F-43m CdS(110) on F-43m BeS(110)
functional: r2SCAN+rVV10
work of separation: 0.417 J/m²
shortest distance across: 2.13 Å
interface dipole: -0.362 eV